crystal & space group & method & volume of the conventional unit cell [Å³] & number of formula units Z & volume per atom [Å³] \\
\hline
Ba-Ca-Ag-Zn compound BaCaAg2Zn2 & P-3m1, #164 & r²SCAN & 153.0 & 1 & 25.50 \\